Computed values

Formula, Space group, Functional, Average imaginary part of the interband relative permittivity (800–2500 nm)
Sc₄Pt₃Cu, #166, r2SCAN meta-GGA, 33
Ca3Ni2Ge4, C2/m, r2SCAN meta-GGA, 24